Computed values

V2WSi2 [P4/mbm] by r2SCAN => unit cell volume 133.6 Å³, number of formula units Z 2
GaAl₂P₃ [No. 44] by r²SCAN+rVV10 => volume of the unit cell (Z = 2) 243.5 Å³
ZrWO4 [P-421m] by r2SCAN => unit cell volume 289.0 Å³, number of formula units Z 4
Sc₃AlN₄ [No. 166] by PET-OMat-S+D3(BJ) (machine-learned potential) => unit-cell volume (hexagonal axes) 251.4 Å³, number of atoms in the cell 24, volume per atom 10.47 Å³
NaH4WNS4 [I-4] by optPBE-vdW => conventional cell volume (Z = 2) 421.2 Å³
Ga4AlSb3As2 [Imm2] by SevenNet-0 (machine-learned potential) => unit cell volume 548.8 Å³, number of atoms in the cell 20
Y₄AlSe₃ [No. 139] by r2SCAN => volume of the conventional unit cell (Z = 2) 397.9 Å³
MnP-type NiSi [Pnma] by GFN1-xTB (tight binding) (remark: doubtful: it relaxed to a cell whose proportions differ from the given one's by over 8%) => volume of the unit cell 111.4 Å³, number of formula units Z 4
CaScAlSi₂ [No. 62] by r2SCAN => volume of the unit cell 384.8 Å³, number of formula units Z 4
Zr2TiAl [Fm-3m] by r2SCAN => cell volume V (16 atoms) 322.1 Å³
Ti₁₅W₁₇ [No. 225] by r2SCAN => conventional cell volume 2061 Å³, number of formula units Z 4
NbP₂ [No. 12] by PBE => cell volume (Z = 4) 193.8 Å³